formula	space group	method	remark	result
HfTi2Se6	P-31m	rVV10	-	conventional cell volume 212.2 Å³; number of formula units Z 1
hcp In	-	SevenNet-l3i5 (machine-learned potential)	doubtful: it relaxed to a cell whose proportions differ from the given one's by over 8%	conventional cell volume 55.51 Å³; number of atoms in the cell 2
monoclinic CdGa$_{4}$P$_{4}$Se	No. 8	SevenNet-l3i5+D3(BJ) (machine-learned potential)	-	conventional cell volume 431.4 Å³; number of formula units Z 2
hexagonal Rh	No. 194	TM	-	conventional cell volume (4 atoms) 55.03 Å³; volume per atom 13.76 Å³
marcasite-type RuP$_{2}$	No. 58	r2SCAN meta-GGA	-	conventional cell volume 87.71 Å³; number of atoms in the cell 6; volume per atom 14.62 Å³
perovskite-type RbNbO$_{3}$	No. 38	DFT (PBE)	-	conventional cell volume (Z = 2) 146.2 Å³
rhombohedral Zn$_{3}$BeS$_{4}$	No. 160	r2SCAN+rVV10	-	conventional cell volume (hexagonal axes) 434.4 Å³; number of formula units Z 3
monoclinic Cu$_{3}$NCl$_{2}$I	No. 6	DFT-LDA	-	conventional cell volume 131.4 Å³; number of formula units Z 1
orthorhombic Ru$_{2}$V$_{2}$CN$_{3}$	No. 65	r2SCAN meta-GGA	-	conventional cell volume 149.9 Å³; number of atoms in the cell 16
tetragonal GeSb$_{2}$Te$_{4}$	No. 119	rVV10	-	conventional cell volume (14 atoms) 466.6 Å³; volume per atom 33.33 Å³
rhombohedral K$_{6}$Au$_{2}$Se$_{3}$S	No. 146	r2SCAN meta-GGA	-	conventional cell volume (hexagonal axes) 1225 Å³; number of formula units Z 3
monoclinic Sc$_{5}$Ni$_{2}$Ga$_{5}$	No. 12	r2SCAN meta-GGA	-	conventional cell volume (Z = 2) 415.9 Å³
tetragonal Mg$_{2}$Rh$_{4}$GaGe	No. 123	r2SCAN meta-GGA	-	conventional cell volume (8 atoms) 110.6 Å³
ferroelectric LiNbO3	R3c	DFT (PBEsol)	-	conventional cell volume (hexagonal axes, Z = 6) 315.2 Å³
monoclinic CsRb$_{2}$Cr$_{3}$Se$_{6}$	No. 8	mBEEF	-	conventional cell volume (Z = 2) 619.1 Å³
rhombohedral Sr$_{2}$Pd$_{5}$Au$_{12}$	No. 166	r2SCAN meta-GGA	-	conventional cell volume (hexagonal axes, Z = 3) 1086 Å³